Calculations on Cl$_{3}$La$_{4}$NS$_{3}$ [P6$_{3}$mc, No. 186] with DFT (r2SCAN) yield an upper-bound estimate of the polarization reversal barrier E$_{b}$ of 172 meV/atom, an upper limit on the depth of the polar energy well of 172 meV/atom and an E$_{nonpolar}$ − E$_{polar}$ of 172 meV/atom.

Calculations on Ag$_{2}$GeS$_{2}$Se [Cmc2$_{1}$, No. 36] with DFT (r2SCAN) yield an upper-bound estimate of the polarization reversal barrier E$_{b}$ of 130 meV/atom, an upper limit on the depth of the polar energy well of 130 meV/atom and an E$_{nonpolar}$ − E$_{polar}$ of 130 meV/atom.